We ran GGA-PBEsol on AgB48Hf11Mg11Ti in P6/mmm, no. 191 and found that its total magnetic moment per atom is 0.00 μB/atom. We ran r²SCAN on CoIr2Rh in I-4m2, no. 119 and found that its total magnetic moment per atom is 0.00 μB/atom. When BeSi2Tc5 in I4/mcm, no. 140 is calculated with r²SCAN, the total magnetic moment per atom is 0.00 μB/atom. We ran r²SCAN+D4 on I8Li7 in C2/m, no. 12 and found that its total magnetic moment per atom is 0.00 μB/atom.